Simulation summary

We ran r²SCAN+U on Cs4Np3O10 in I4/mmm and found that its net spin moment is 0.00 μB per atom.

We ran r2SCAN on a neutral N vacancy in TmHfN2 in P4/mmm (N-rich) and found that its defect formation enthalpy ΔHf is 4.09 eV.